Calculated properties

formula; symmetry; theory; mean on site force constant (Zn) [N/m]; mean on site force constant (In) [N/m]; mean on site force constant (V) [N/m]; mean on site force constant (F) [N/m]
VInZnF6; C2; r2SCAN+U; 172; 23; 387; 103